Computed values

* La₂Ni₄GaAs₃ (space group No. 115): r²SCAN centre of gravity of the occupied As 4p states with respect to the Fermi energy -4.05 eV